formula  space group  functional  result
Te2SeSO8  Cm  DFT-PBEsol  volume of the unit cell (Z = 2) 360.7 Å³
tetragonal ScNbO₄  #88  SevenNet-0 (machine-learned potential)  unit cell volume 273.3 Å³; number of formula units Z 4
rhombohedral PtAg  #166  DFT-r2SCAN  cell volume V (hexagonal axes) 192.7 Å³; number of atoms in the cell 12
cubic CsRb₃Cd₄Cl₁₂  #204  r²SCAN+rVV10  unit-cell volume 1106 Å³; number of formula units Z 2